Simulation summary

CdAl2Te2Se2 (C2) | DFT (PBEsol) | volume: 28.5 Å³ per atom
Ba2AuAlO4 (P4/mmm) | r2SCAN meta-GGA | volume: 15.6 Å³ per atom
Cl5 La2 Na2 Sb1 (I4/mmm), at 2 GPa | PBEsol+D3(BJ) | volume: 29.2 Å³ per atom
W3Mn2Al (P-3m1) | r2SCAN meta-GGA | volume: 14.7 Å³ per atom